Calculated properties

Fe₀.₂₅La₀.₇₅Pd₃ (Pm3̄m), chemically disordered alloy by r²SCAN => average magnitude of the local Fe spin moment (atomic spheres) 3.69 Bohr magnetons, average magnitude of the local Pd spin moment (atomic spheres) 0.06 Bohr magnetons
Ca₂Sr₂IrO₆ (R3̄c), chemically disordered alloy by r²SCAN => average magnitude of the local Ir spin moment (atomic spheres) 0.46 Bohr magnetons, average magnitude of the local O spin moment (atomic spheres) 0.05 Bohr magnetons